Within optPBE-vdW, tetragonal W5Mo4 (I4/mmm) is found to have a cell volume V (18 atoms) of 290.0 Å³.
Within DFT-PBEsol, CaBC (P-6m2) is found to have a cell volume V of 30.36 Å³ and a number of atoms in the cell of 3.
Within DFT-r2SCAN, orthorhombic CsBaCrN3 (Cmce) is found to have a cell volume V (48 atoms) of 929.3 Å³.
Within DFT-r2SCAN, rhombohedral WSi15N32 (R-3) is found to have a cell volume V (hexagonal axes, Z = 3) of 1081 Å³.
Within PBE0, orthorhombic gadolinium orthoferrite (Pnma) is found to have a cell volume V of 229.8 Å³ and a number of atoms in the cell of 20.
Within r2SCAN+D4, rhombohedral CdMg4S3Se2 (R3m) is found to have a cell volume V (hexagonal axes) of 729.3 Å³ and a number of formula units Z of 3.
Within r2SCAN+rVV10, monoclinic RbKSiSe2S (C2/m) is found to have a cell volume V (24 atoms) of 731.8 Å³.
orthorhombic calcium magnesium oxide (Pmmn) was studied in PET-MAD-S 1.6+D3(BJ) (machine-learned potential), where its cell volume V (8 atoms) equals 91.14 Å³.